DFT results

At the r2SCAN meta-GGA level, YSi3 [Cmcm] shows a modulus of rigidity of 65.4 GPa, a modulus of elasticity of 158 GPa, a ν of 0.21, a D$_{calc}$ of 3.78 g/cc, a bulk modulus (K) of 90.6 GPa and a universal anisotropy index A^U of 0.15.
According to r2SCAN meta-GGA, NaLa2OsO6 [P21/c] has a modulus of rigidity of 54.6 GPa, a modulus of elasticity of 142 GPa, a ν of 0.30, a D$_{calc}$ of 7.24 g/cc, a bulk modulus (K) of 116 GPa and a universal anisotropy index A^U of 0.30.
At the r2SCAN meta-GGA level, HgCuBa$_{2}$O$_{4}$ [P4/mmm, No. 123] shows a modulus of rigidity of 26 GPa and a modulus of elasticity of 69 GPa.
At the r2SCAN meta-GGA level, ThCr2Si2-type TlCo2Se2 [I4/mmm] shows a modulus of rigidity of 22.5 GPa, a modulus of elasticity of 58.0 GPa, a ν of 0.29, a D$_{calc}$ of 7.61 g/cc, a bulk modulus (K) of 44.4 GPa and a universal anisotropy index A^U of 0.40.
According to r2SCAN+rVV10, CuIO$_{4}$H [Pnma, No. 62] has a modulus of rigidity of 22.0 GPa, a modulus of elasticity of 54.8 GPa, a ν of 0.24, a D$_{calc}$ of 5.13 g/cc, a bulk modulus (K) of 30.7 GPa and a universal anisotropy index A^U of 2.0. Experiment gives CuIO4H (Pnma) a density of 4.77 g/cm³ (salesite).
At the r2SCAN+rVV10 level, GaAgPo$_{2}$ [P3m1, No. 156] shows a modulus of rigidity of 6 GPa and a modulus of elasticity of 18 GPa.
At the r2SCAN meta-GGA level, Ni$_{2}$SrGe [R$\bar{3}$m, No. 166] shows a modulus of rigidity of 36.1 GPa, a modulus of elasticity of 94.2 GPa, a ν of 0.31, a D$_{calc}$ of 6.06 g/cc, a bulk modulus (K) of 76.6 GPa and a universal anisotropy index A^U of 2.8.
At the r2SCAN meta-GGA level, rock-salt BeTe shows a modulus of rigidity of 41 GPa and a modulus of elasticity of 103 GPa.
At the r2SCAN meta-GGA level, CrCo$_{2}$Te$_{6}$ [R3, No. 146] shows a modulus of rigidity of 25.3 GPa, a modulus of elasticity of 65.9 GPa, a ν of 0.31, a D$_{calc}$ of 7.40 g/cc and a bulk modulus (K) of 55.7 GPa.
At the r2SCAN meta-GGA level, MgCuO2 [#11] shows a modulus of rigidity of 76.9 GPa, a modulus of elasticity of 190 GPa, a ν of 0.24, a D$_{calc}$ of 5.03 g/cc, a bulk modulus (K) of 86.0 GPa and a universal anisotropy index A^U of 2.7.
At the r2SCAN+U level, MnCoYBaO$_{5}$ [Cm, No. 8] shows a modulus of rigidity of 69.8 GPa, a modulus of elasticity of 180 GPa, a ν of 0.29, a D$_{calc}$ of 6.05 g/cc, a bulk modulus (K) of 134 GPa and a universal anisotropy index A^U of 0.88.
At the r2SCAN meta-GGA level, GaCoRh$_{2}$ [P4/mmm, No. 123] shows a modulus of rigidity of 86.1 GPa, a modulus of elasticity of 228 GPa, a ν of 0.32, a D$_{calc}$ of 10.5 g/cc, a bulk modulus (K) of 216 GPa and a universal anisotropy index A^U of 0.81.